Simulation summary

- SiTe (R-3m): r2SCAN+rVV10 energy above the convex hull 132 meV/atom, atomization energy per atom 3.61 eV/atom, DOS at EF 0.08 per eV per atom, band value of the electronic specific heat coefficient 0.36 mJ/(mol K²), mass density 5.02 g/cc, formation energy with SOC 0.058 eV/atom
- RhNbSb (#216), (110) face, 4.3 Å film: PBEsol+DMFT Sommerfeld coefficient γ 15.708 mJ/(mol K²)